Simulation summary

Within Meep, on r2SCAN, Gd1 O4 Pd2 [#88] is found to have an ER of the wire-grid polarizer (WGP) at 248 nm of 17.5 dB and a transmission of the wire grid at 248 nm of 50 %.

Within r2SCAN+U, Al8 Fe3 Mg9 O48 Si12 [#1] is found to have a nearest-neighbour bond length d(Si–O) of 1.63 Å, a nearest-neighbour bond length d(Al–O) of 1.88 Å, a nearest-neighbour bond length d(Mg–O) of 2.18 Å and a nearest-neighbour bond length d(Fe–O) of 2.20 Å.

Within r2SCAN+rVV10 with HSE06 band edges, a bilayer with MoS$_2$ on top of phosphorene (remark: this method failed a lab check: barrier for holes) is found to have a valence band discontinuity ΔE$_v$ (positive if higher in the bottom layer) of 0.821 eV.

Within PBEsol, As1 Ca2 Ir3 [#166] is found to have a lowest optical phonon frequency at Γ (imaginary shown as negative) of 35.57 cm⁻¹.

hcp Fe was studied in vdW-DF-cx, where its lowest optical phonon frequency at Γ (imaginary shown as negative) equals 243.2 cm⁻¹.

Fe2 Ge1 O5 [#26] was studied in HSE06, where its volume equals 14.3 Å³/atom.

I41md NbP(001) on Fd-3m Si(111) was studied in r2SCAN+rVV10, where its minimum atom–atom distance between film and substrate equals 2.54 Å.

Er on Pr's site in PrErH2Cl4 [P-6m2] was studied in HSE06 (remark: 4f levels left out), where its (1+/0) charge transition level above the VBM equals 0.78 eV and its donor ionization energy (1+/0) equals 4.22 eV.

Within r2SCAN+rVV10, Bi2 Ru1 Y3 Zr3 [#189] is found to have an E$_{form}$ of -0.58 eV atom⁻¹.

Within r2SCAN+rVV10, As1 Sn1 Te3 [#160] is found to have an ε$_1$ at 633 nm of 4.0 and an Im(ε) at 633 nm of 39.

Np1 O6 Rh1 Ru1 [#163] was studied in r2SCAN, where its absolute local spin moment on Np including SOC equals 1.01 μB and its absolute local spin moment on Ru including SOC equals 0.65 μB.

As2 Ge5 Te8 [#164] was studied in HSE06 + spin-orbit coupling, where its conduction-band effective mass equals 0.55 m₀.

Within HSE06, Cl5 Np1 Sn1 [#11] is found to have a calculated smallest direct band-gap energy E$_g$,dir of 3.01 eV.

Within r2SCAN, La1 Pd6 Sb4 [#187] is found to have an E$_{form}$ of -0.63 eV atom⁻¹.

Within r2SCAN+U+rVV10, CsPbVBr6 [C2] is found to have a volume of 39.4 Å³/atom.

Within r2SCAN+rVV10, amorphous Sn37In27Si22Ga14 oxide (remark: a learned potential made the glass) is found to have a high-frequency relative permittivity (ε$_∞$) of 3.69 and a static relative permittivity of 12.3.